First-principles data

Within DFT (r2SCAN), cadmium orthosilicate in #139 is found to have an E_f of -1.84 eV atom⁻¹.